Compound & Space group & Method & Result \\
\hline
fluorite TiO2 & - & DFT (PBE) & volume of the unit cell (Z = 4) 113.0 Å³ \\
CaSnTe2 & P4/nmm & r²SCAN+rVV10 & conventional cell volume 510.7 Å³; number of formula units Z 4; volume per atom 31.92 Å³ \\
NaAuS & Fddd & DFT (PBE) & unit cell volume 1131 Å³; number of formula units Z 16 \\
TiV2BC2 & Cmcm & r2SCAN meta-GGA & conventional cell volume (Z = 4) 226.3 Å³ \\
Ca2Cu7Al & P-4m2 & r2SCAN meta-GGA & volume of the unit cell (Z = 1) 163.8 Å³; volume per atom 16.38 Å³ \\
ScGa4N5 & I4/m & r2SCAN meta-GGA & unit cell volume 196.8 Å³; number of formula units Z 2 \\
SrCdAlF7 & C2/c & r2SCAN meta-GGA & unit cell volume (80 atoms) 1002 Å³ \\
BaAuAl2Ge & I4mm & SevenNet-0 (machine-learned potential) & cell volume (10 atoms) 229.6 Å³ \\
CoIr3Ge2 & P-6m2 & PET-OMAD-S (machine-learned potential) & unit cell volume 80.95 Å³; number of atoms in the cell 6; volume per atom 13.49 Å³ \\
Ga2B & P-3m1 & r2SCAN meta-GGA & unit cell volume 83.28 Å³; number of formula units Z 2 \\
Bi2MoO6 & I-42m & DFT (PBEsol) & conventional cell volume 279.8 Å³; number of atoms in the cell 18; volume per atom 15.55 Å³ \\
B5SbAs4 & R3m & SCAN & cell volume V (hexagonal axes) 436.1 Å³; number of atoms in the cell 30 \\
C20H14F4I2N4O2 & P-1 & r²SCAN+rVV10 & unit cell volume (46 atoms) 522.1 Å³ \\
Zr2Te & Cmcm & r2SCAN meta-GGA & unit cell volume (12 atoms) 268.6 Å³ \\
TlPaCl6 & R-3 & r²SCAN+rVV10 & cell volume (hexagonal axes, Z = 3) 760.1 Å³ \\
Ag2Al2TeS3 & C2 & r2SCAN meta-GGA & unit cell volume 373.3 Å³; number of atoms in the cell 16 \\